Calculated properties

LiAgPbI4 (space group Imma)
functional: r2SCAN+rVV10
Ag–I nearest-neighbor distance: 2.78 angstrom
Li–I nearest-neighbor distance: 2.99 angstrom
Pb–I nearest-neighbor distance: 3.20 angstrom

Mg<sub>5</sub>Ga<sub>5</sub>Sn (space group P-6m2)
functional: r²SCAN
minimum Ga–Ga interatomic distance: 2.51 angstrom
Mg–Ga nearest-neighbor distance: 2.64 angstrom
Mg–Sn nearest-neighbor distance: 2.98 angstrom

Mo<sub>3</sub>Se<sub>4</sub>S<sub>2</sub> (space group P3m1)
functional: r2SCAN+rVV10
Mo–S nearest-neighbor distance: 2.42 angstrom
Mo–Se nearest-neighbor distance: 2.52 angstrom

Bi<sub>2</sub>Ge<sub>3</sub>S<sub>6</sub> (space group C2/m)
functional: r²SCAN
Ge–S nearest-neighbor distance: 2.39 angstrom
Bi–S nearest-neighbor distance: 2.68 angstrom

PmGdO<sub>2</sub>I<sub>2</sub> (space group P4mm)
functional: r2SCAN+rVV10
Gd–O nearest-neighbor distance: 2.28 angstrom
Pm–O nearest-neighbor distance: 2.32 angstrom
Gd–I nearest-neighbor distance: 3.39 angstrom
Pm–I nearest-neighbor distance: 3.40 angstrom

CuNiSe<sub>4</sub> (space group C2/m)
functional: r²SCAN
Cu–Se nearest-neighbor distance: 2.37 angstrom
Ni–Se nearest-neighbor distance: 2.39 angstrom

Y<sub>4</sub>Ru<sub>3</sub>Ag (space group P4/mmm)
functional: r²SCAN
Y–Ru nearest-neighbor distance: 2.94 angstrom
Y–Ag nearest-neighbor distance: 3.02 angstrom

MoMnNi<sub>2</sub> (space group I4/mmm)
functional: r²SCAN
Mo–Mn nearest-neighbor distance: 2.56 angstrom
minimum Ni–Ni interatomic distance: 2.56 angstrom